| Crystal | Symmetry | Method | Remark | Result |
|---|---|---|---|---|
| GdVAs30Te16Se32 | Cm, No. 8 | r2SCAN+rVV10 | - | cell volume V 4162 Å³; number of formula units Z 2 |
| VW3N4 | P-6m2, No. 187 | DFT (r2SCAN) | - | unit-cell volume 78.34 Å³; number of atoms in the cell 8 |
| D022 VPt3 | I4/mmm | MACE-MPA-0 (machine-learned potential) | not the ground state | volume of the conventional unit cell (Z = 2) 119.7 Å³; volume per atom 14.96 Å³ |
| Ca3MgO | Pm-3m, No. 221 | DFT (r2SCAN) | - | volume of the unit cell 122.0 Å³; number of atoms in the cell 5 |
| TiCrRu5Ir | Amm2, No. 38 | r2SCAN+SOC | - | unit cell volume (Z = 2) 218.3 Å³ |
| KCaMnO4 | Fdd2, No. 43 | r2SCAN+U | - | volume of the unit cell (Z = 8) 841.7 Å³ |
| Na2Sr3NpO6 | C2/m, No. 12 | r2SCAN+U | - | cell volume (Z = 2) 374.2 Å³ |
| Li2Y2I5Br3 | Cm | r2SCAN+D3(BJ) | - | volume of the unit cell (24 atoms) 823.9 Å³ |
| Ga6Sb4O15 | P63mc, No. 186 | DFT (r2SCAN) | - | cell volume V (50 atoms) 677.5 Å³ |
| Fe3Pt | P63/mmc, No. 194 | DFT (r2SCAN) | - | unit-cell volume (Z = 4) 209.9 Å³ |
| defect chalcopyrite CdGa2S4 | I-4, No. 82 | DFT (PBE) | - | cell volume (14 atoms) 332.0 Å³ |
| BaAg2Al | P63/mmc, No. 194 | MACE-MPA-0 (machine-learned potential) | - | cell volume 217.2 Å³; number of atoms in the cell 8 |
| TaMn4Rh | F-43m, No. 216 | PET-OMat-S (machine-learned potential) | - | volume of the conventional unit cell 300.9 Å³; number of formula units Z 4 |
| CdAl2 | Immm, No. 71 | MACE-MPA-0 (machine-learned potential) | doubtful: it relaxed to a cell whose proportions differ from the given one's by over 8% | volume of the conventional unit cell (6 atoms) 115.3 Å³ |
| NaTl | Cmcm, No. 63 | DFT (r2SCAN) | - | volume of the unit cell 470.6 Å³; number of formula units Z 8; volume per atom 29.41 Å³ |
| ordered W0.5Mo0.5O3 | P4/mmm, No. 123 | DFT (PBEsol) | - | unit-cell volume (8 atoms) 109.7 Å³ |